Formula  Symmetry  System  Theory  Defect's classical barrier to capture [eV]  Peak energy of the acceptor's emission [eV]
monoclinic HfO2  P21/c  Sc on Hf's site  r²SCAN, against HSE06's band edges  3.37  3.80